Simulation summary

[r2SCAN with HSE06 band edges] BaHfSi3O9 (#188), Nb substituting for Hf (Nb_Hf): zero-phonon transition energy for hole capture by the q = 0 defect = 4.11 eV, E_rel (h⁺ capture at q = 0) = 1.16 eV, mean phonon energy ħω for hole capture at q = 0 = 95 meV, lower-bound Huang-Rhys factor for capture of a hole by the defect with charge 0 = 12.2, PL band maximum ħω_max for radiative capture of a VBM hole in charge state 0 = 2.95 eV